Calculated properties

formula; symmetry; theory; computed band gap [eV]
CdGa₂Te₂Se₂; C2; DFT (r2SCAN); 1.52
C₂₂H₃₆MnN₆O₁₂; P-1; r2SCAN+rVV10; 1.66